formula, space group, case, functional, remark, result
LiO4RbZn3 (100), "Cm, no. 8", -, r2SCAN, may be polar, surface energy per unit area 0.7 J m-2
PSb3Sn2Zn2, "C2, no. 5", at a temperature of 600 K, r²SCAN+rVV10, -, 50% thermal conductivity accumulation frequency 35 cm-1; 90% thermal conductivity accumulation frequency 79 cm-1
"Mg–Ti–Zr–B metallic glass (40 at.% Mg, 21 at.% Ti, 18 at.% Zr and 21 at.% B)", -, -, r2SCAN, a learned potential made the glass; the alloy has partly unmixed, mass density (ρ) 3.55 g/cm3
alpha-Al2O4Sr, -, "Li replacing Sr (Li_Sr), Wyckoff site 2a, (x, y, z) = (0.2, 0, 0.03), atomic chemical potentials minimizing the defect formation energy", r²SCAN with HSE06 band edges, further charges may be stable, "defect formation energy ΔHD,q (q = 0, EF = EV) 2.40 eV; defect formation energy ΔHD,q (q = -1, EF = EV) 4.08 eV"
AgCa2Y, "P4mm, no. 99", -, PBEsol, -, E_form -0.1 eV/atom
Fe4TiV, "F-43m, no. 216", -, r2SCAN, -, small-sphere absorption in water over the 400–700 nm range 13 μm²/μm³; small-sphere absorption in water over the 700–1350 nm range 3.6 μm²/μm³
ZrAs, R3m, -, PBEsol, -, DOS within ~0.2 eV of EF 0.266 states/eV per atom; mean magnitude of the group velocity on the Fermi surface 3.245 10⁵ m/s; directionally averaged bare plasma frequency 1.819 eV; intraband plasma frequency ωp (E ∥ ab) 1.946 eV; c-axis Drude plasma frequency 1.534 eV; ρ × λ (directional average) 50.04 10⁻¹⁶ Ω m²
P-31m Ta2N(10-10) on P63mc AlN(11-20), -, -, r²SCAN+rVV10 with HSE06 band edges, this method failed a lab check: a barrier's change between two metals on one substrate, Ec − EF at the interface 2.92 eV; EF − Ev at the interface 2.73 eV